First-principles data

At the DFT-PBE level, tetragonal TiCd [P4/nmm, #129] shows a unit-cell volume of 76.72 Å³ and a number of formula units Z of 2.
At the r²SCAN+rVV10 level, trigonal Cs3Sn2Br9 [P-3m1, #164] shows a cell volume of 494.8 Å³ and a number of atoms in the cell of 14.
According to DFT-PBE, rhombohedral bismuth monophosphide [R3m, #160] has a volume of the conventional unit cell (hexagonal axes) of 158.8 Å³ and a number of formula units Z of 3.
According to DFT (LDA), orthorhombic yttrium monosilicide [Cmcm, #63] has a volume of the unit cell of 328.8 Å³, a number of atoms in the cell of 16 and a volume per atom of 20.55 Å³.
At the PET-MAD-S 1.6 (machine-learned potential) level, YBi2O4Cl [P4/mmm] shows a unit cell volume of 133.8 Å³ and a number of atoms in the cell of 8.
At the r²SCAN+rVV10 level, Ge4SSe3 [Pm] shows a volume of the unit cell of 184.4 Å³ and a number of formula units Z of 1.
According to DFT-PBE, tetragonal ordered Si0.5Ge0.5 [I-4m2, #119] has a unit cell volume (4 atoms) of 69.99 Å³ and a volume per atom of 17.50 Å³.
At the hybrid DFT (HSE06) level, orthorhombic BeSiO3 [Ama2, #40] shows a conventional cell volume (20 atoms) of 243.0 Å³.
At the DFT (r2SCAN) level, LiAlS2 [I-42d] shows a unit cell volume (16 atoms) of 316.6 Å³ and a volume per atom of 19.79 Å³.
According to PBE+D3(BJ), ReSSe [P-3m1] has a unit-cell volume (6 atoms) of 107.2 Å³.
According to PET-OMat-S (machine-learned potential), tetragonal cuprous sulfide has a conventional cell volume (12 atoms) of 177.2 Å³.
According to DFT (r2SCAN), monoclinic FeSi3 [C2/c, #15] has a conventional cell volume (Z = 40) of 2280 Å³.
According to DFT-PBE, tetragonal LiMgPd2Sb2 [P-4m2, #115] has a cell volume V (Z = 1) of 124.3 Å³.
At the MACE-MPA-0+D3(BJ) (machine-learned potential) level, monoclinic Ga2S3 [Cc] shows a cell volume V of 434.6 Å³ and a number of formula units Z of 4.
According to DFT (LDA), rhombohedral Cd3HgSeTe3 [R3m, #160] has a unit cell volume (hexagonal axes) of 771.2 Å³ and a number of formula units Z of 3.
According to DFT (LDA), rhombohedral Zn2AlGa3O8 [R-3m, #166] has a unit cell volume (hexagonal axes) of 417.6 Å³ and a number of formula units Z of 3.